formula, symmetry, system, experimental value, method, remark, result
Nb3W4Mo4, -, "(100)-oriented slab, about 14 Å thick (on the ordered crystal's own axes), with Al for the outermost W", -, PBEsol+DMFT, -, electronic heat capacity coefficient γ 19.81 mJ/(mol K²)
Sr2Nb2O7, Ima2, -, "Sr2Nb2O7 (Cmc21): standard entropy = 238.5 J/(mol K) (298.15 K, low-temperature heat capacity)", "a learned potential, harmonic, on a structure that the potential relaxed and DFT didn't", -, ratio of the lowest phonon gap's upper edge to its lower (1 if there is no gap) by a learned potential 1.13; zero-point energy by a learned potential 62.7 meV per atom; vibrational entropy at 298 K by a learned potential 239 J/(mol K)
Ni4In2Sn5Bi, P-42m, -, -, PBEsol+DMFT, -, electronic heat capacity coefficient γ 17.59 mJ/(mol K²)
Ca2AgGa6, C2/m, -, -, r2SCAN, -, energy above hull 88 meV/atom; cohesive energy 3.03 eV/atom; states at Fermi level 0.27 per eV per atom; unenhanced Sommerfeld coefficient 5.76 mJ/(mol K²); density 5.62 g/cm³
Mg3PtIn, C2/m, -, -, r2SCAN, -, energy above hull 68 meV/atom; cohesive energy 3.10 eV/atom; states at Fermi level 0.23 per eV per atom; unenhanced Sommerfeld coefficient 2.75 mJ/(mol K²); density 6.23 g/cm³; formation energy with spin-orbit coupling -0.449 eV/atom
KSiF6, R-3m, -, -, r2SCAN, -, energy above hull 69 meV/atom; cohesive energy 4.26 eV/atom; states at Fermi level 0.61 per eV per atom; unenhanced Sommerfeld coefficient 11.52 mJ/(mol K²); density 2.83 g/cm³
Ti3Sb, Pm-3m, -, -, PBEsol+DMFT, -, electronic heat capacity coefficient γ 18.796 mJ/(mol K²)
Cs2Ni3RhF12, R-3m, -, -, r²SCAN+U, -, energy above hull 29 meV/atom; states at Fermi level 0.47 per eV per atom; unenhanced Sommerfeld coefficient 19.8 mJ/(mol K²); density 4.67 g/cm³
Ca2Ag4Zn5, Fmmm, -, -, r2SCAN, -, energy above hull 36 meV/atom; cohesive energy 2.30 eV/atom; states at Fermi level 0.44 per eV per atom; unenhanced Sommerfeld coefficient 11.4 mJ/(mol K²); density 6.49 g/cm³
CaPd2SiP, I4mm, -, -, PBEsol+DMFT, -, electronic heat capacity coefficient γ 4.495 mJ/(mol K²)
"a-Si17C62H21 (at.%, mass density 2.788 g cm⁻³)", -, -, -, r²SCAN+rVV10, a learned potential made the glass; the glass is under strong stress, vibrational entropy at 300 K 0.747 k_B per atom; zero-point energy 177 meV/atom
Y2PdSi3, P6/mmm, -, -, r2SCAN, -, energy above hull 0.0 meV/atom; cohesive energy 5.35 eV/atom; states at Fermi level 0.35 per eV per atom; unenhanced Sommerfeld coefficient 4.92 mJ/(mol K²); density 5.24 g/cm³
BaSrCa2Rh, P4/mmm, -, -, r2SCAN, -, energy above hull 78 meV/atom; cohesive energy 2.85 eV/atom; states at Fermi level 0.66 per eV per atom; unenhanced Sommerfeld coefficient 7.80 mJ/(mol K²); density 3.40 g/cm³
Sc2NiZn, P4/mmm, -, -, r2SCAN, -, energy above hull 0.0 meV/atom; cohesive energy 3.98 eV/atom; states at Fermi level 0.58 per eV per atom; unenhanced Sommerfeld coefficient 5.52 mJ/(mol K²); density 5.22 g/cm³
TaFe4Zn, F-43m, -, -, PBEsol+DMFT, -, electronic heat capacity coefficient γ 58.278 mJ/(mol K²)
3R-Nb2CS2, -, +0.8% uniaxial strain along [11-20], -, PBEsol+DMFT, -, electronic heat capacity coefficient γ 3.910 mJ/(mol K²)
RhCo6Pt, P4/mmm, -3% biaxial strain in the (100) plane, -, PBEsol+DMFT, -, electronic heat capacity coefficient γ 96.40 mJ/(mol K²)
ZrCoNi, Imma, -, -, r2SCAN, -, energy above hull 61 meV/atom; cohesive energy 5.31 eV/atom; states at Fermi level 0.85 per eV per atom; unenhanced Sommerfeld coefficient 6.03 mJ/(mol K²); density 8.36 g/cm³
DyFeB4, Cmmm, -, -, "r²SCAN, harmonic", -, ratio of the lowest phonon gap's upper edge to its lower (1 if there is no gap) by r2SCAN 1.17; zero-point energy by r2SCAN 88.7 meV per atom; vibrational entropy at 298 K by r2SCAN 82.8 J/(mol K)
Au4Zn5Al, C2/m, -, -, r2SCAN, -, energy above hull 72 meV/atom; cohesive energy 2.66 eV/atom; states at Fermi level 0.22 per eV per atom; unenhanced Sommerfeld coefficient 5.2 mJ/(mol K²); density 12.22 g/cm³; formation energy with spin-orbit coupling -0.204 eV/atom
ScGeTaN4, P41, -, -, "a learned potential, harmonic, on a structure that the potential relaxed and DFT didn't", -, ratio of the lowest phonon gap's upper edge to its lower (1 if there is no gap) by a learned potential 1.03; zero-point energy by a learned potential 76.6 meV per atom; vibrational entropy at 298 K by a learned potential 114.1 J/(mol K)
KNa4Ca4V4O16F, I-4, -, -, "r²SCAN, quasi-harmonic to first order, at constant pressure, with the electrons' part, if any", -, heat capacity at constant pressure at 300 K by r2SCAN 600 J/(mol K)
TiAgAuZn, F-43m, -, -, r2SCAN, -, energy above hull 88 meV/atom; cohesive energy 3.32 eV/atom; states at Fermi level 0.46 per eV per atom; unenhanced Sommerfeld coefficient 4.32 mJ/(mol K²); density 10.8 g/cm³; formation energy with spin-orbit coupling -0.232 eV/atom
V4AlSn, P4/mmm, -, -, r2SCAN, -, cohesive energy 4.44 eV/atom; states at Fermi level 0.93 per eV per atom; unenhanced Sommerfeld coefficient 13.20 mJ/(mol K²); density 6.30 g/cm³; formation energy with spin-orbit coupling -0.182 eV/atom
Sn4TeSe4, I4/m, -, -, r²SCAN+rVV10, -, energy above hull 61 meV/atom; cohesive energy 3.38 eV/atom; states at Fermi level 0.41 per eV per atom; unenhanced Sommerfeld coefficient 8.73 mJ/(mol K²); density 5.99 g/cm³; formation energy with spin-orbit coupling -0.357 eV/atom
Sr3Sn2N2, P21/m, -, -, r²SCAN+rVV10, -, energy above hull 30 meV/atom; cohesive energy 3.95 eV/atom; states at Fermi level 0.19 per eV per atom; unenhanced Sommerfeld coefficient 3.22 mJ/(mol K²); density 5.07 g/cm³; formation energy with spin-orbit coupling -0.762 eV/atom
α-Co2P2O7, P21/c, -, -, r²SCAN+U, -, isochoric heat capacity (50 K) 24 J/(mol K); isochoric heat capacity (100 K) 74 J/(mol K); isochoric heat capacity (200 K) 141 J/(mol K); isochoric heat capacity (298 K) 180 J/(mol K); isochoric heat capacity (600 K) 238 J/(mol K); isochoric heat capacity (1000 K) 258 J/(mol K)
FeIr2Co, Pmmn, "+2% biaxial strain in the (001) plane, other dimensions held", -, PBEsol+DMFT, -, electronic heat capacity coefficient γ 43.00 mJ/(mol K²)
HfZrAg6, Pmm2, -, -, r2SCAN, -, energy above hull 60 meV/atom; cohesive energy 3.66 eV/atom; states at Fermi level 0.59 per eV per atom; unenhanced Sommerfeld coefficient 11.20 mJ/(mol K²); density 10.52 g/cm³; formation energy with spin-orbit coupling -0.001 eV/atom
Y3Ga4Al7, C2/m, -, -, r2SCAN, -, energy above hull 12 meV/atom; cohesive energy 3.94 eV/atom; states at Fermi level 0.28 per eV per atom; unenhanced Sommerfeld coefficient 9.2 mJ/(mol K²); density 4.65 g/cm³
YGa3, R-3m, -, -, r2SCAN, -, energy above hull 18 meV/atom; cohesive energy 3.73 eV/atom; states at Fermi level 0.30 per eV per atom; unenhanced Sommerfeld coefficient 2.80 mJ/(mol K²); density 6.47 g/cm³
Sc6Ir2In, Immm, -, -, r2SCAN, -, energy above hull 42 meV/atom; cohesive energy 5.23 eV/atom; states at Fermi level 0.99 per eV per atom; unenhanced Sommerfeld coefficient 21.06 mJ/(mol K²); density 6.61 g/cm³; formation energy with spin-orbit coupling -0.694 eV/atom